GGA-PBEsol run on GaIn2SbAs2 in P3m1 finished: volume of the unit cell (Z = 1) = 170.9 Å³
r²SCAN run on Rh7Y4As6 in Im-3m finished: volume of the unit cell (34 atoms) = 584.8 Å³
r2SCAN+rVV10 run on Nb2NSe2 in R-3m finished: volume of the unit cell (hexagonal axes) = 253.4 Å³, number of formula units Z = 3
GGA-PBEsol run on Ba2BiTaO6 in C2/m finished: volume of the unit cell = 310.8 Å³, number of formula units Z = 2
r²SCAN run on Li4PO4F in P21 finished: volume of the unit cell = 192.6 Å³, number of atoms in the cell = 20, volume per atom = 9.630 Å³
PET-OMAD-S (machine-learned potential) run on half-Heusler LiMgP in F-43m finished: volume of the unit cell (Z = 4) = 212.6 Å³
r²SCAN run on Ba2PdGa3 in Fmmm finished: volume of the unit cell (Z = 8) = 1350 Å³
BEEF-vdW run on VTi3Ta2C3 in P3m1 finished: volume of the unit cell (Z = 1) = 117.7 Å³
GGA-PBEsol run on Ru3Mo in P-6m2 finished: volume of the unit cell (4 atoms) = 55.26 Å³
BKS (force field) run on alpha-quartz SiO2 finished: volume of the unit cell = 114.5 Å³, number of atoms in the cell = 9
r²SCAN run on NiAs-type MgSe finished: volume of the unit cell (4 atoms) = 85.96 Å³
GGA-PBEsol run on Bi2K3 in C2/c finished: volume of the unit cell (20 atoms) = 805.5 Å³, volume per atom = 40.27 Å³
GGA-PBEsol run on Ag2S in Pn-3m finished: volume of the unit cell (Z = 2) = 151.6 Å³
revTPSS run on Ba2YCu4O8 in Cmmm finished: volume of the unit cell (30 atoms) = 397.8 Å³
optB88-vdW run on SiTeH2 in Cm finished: volume of the unit cell (Z = 2) = 190.2 Å³
r2SCAN+D3(BJ)-ATM run on Al6Zn2Rh in P-62m finished: volume of the unit cell (Z = 1) = 135.5 Å³, volume per atom = 15.06 Å³
GGA-PBE run on hexagonal WO3 in P6/mmm finished: volume of the unit cell (12 atoms) = 183.5 Å³, volume per atom = 15.29 Å³
GGA-PBE run on TlNi4Cr in P3m1 finished: volume of the unit cell (12 atoms) = 158.3 Å³
r²SCAN run on Ba4Nb2O9 in P-62m finished: volume of the unit cell = 779.8 Å³, number of formula units Z = 3
PET-OMat-S (machine-learned potential) run on CuNb2CS2 in P3m1 finished: volume of the unit cell (6 atoms) = 89.53 Å³
DFT-LDA run on CdI2-type HfS2 finished: volume of the unit cell = 61.53 Å³, number of formula units Z = 1
r²SCAN run on Ta2V3Al in P63/mmc finished: volume of the unit cell = 180.2 Å³, number of atoms in the cell = 12
r2SCAN+rVV10 run on HfGeTe4 in P-3m1 finished: volume of the unit cell (6 atoms) = 180.2 Å³, volume per atom = 30.04 Å³
r2SCAN+SOC run on CaRh2S6 in P-31m finished: volume of the unit cell = 173.3 Å³, number of formula units Z = 1, volume per atom = 19.25 Å³
r2SCANh run on Ti16Zn16O47Se in P1 finished: volume of the unit cell (80 atoms) = 832.8 Å³
r²SCAN run on ScGdO3 in Imma finished: volume of the unit cell (Z = 4) = 253.6 Å³
r²SCAN run on K2PdHg2Cl8 in C2/m finished: volume of the unit cell = 701.1 Å³, number of atoms in the cell = 26
r²SCAN run on SnScSr2O6 in Fm-3m finished: volume of the unit cell = 545.2 Å³, number of atoms in the cell = 40
PET-OMAD-S (machine-learned potential) run on SnP in I4mm finished: volume of the unit cell (4 atoms) = 86.34 Å³
r²SCAN run on SnLi8O6 in R-3 finished: volume of the unit cell (hexagonal axes) = 390.6 Å³, number of atoms in the cell = 45
GGA-PBEsol run on CuHgLa2Sb4 in P-4m2 finished: volume of the unit cell = 205.0 Å³, number of atoms in the cell = 8, volume per atom = 25.62 Å³
GGA-PBEsol run on WTa8 in I4/mmm finished: volume of the unit cell (18 atoms) = 312.8 Å³